Calculated properties

crystal & space group & method & remark & share of the crystal's semilocal gap that the face keeps [%] \\
\hline
monoclinic ordered In$_{0.5}$Al$_{0.5}$Se & No. 15 & derived from a search for surface states (r2SCAN+rVV10) & - & 100 \\
MgSnP2 & I-42d & derived from a search for surface states (r2SCAN) & may differ on a face or cut of like energy & 75 \\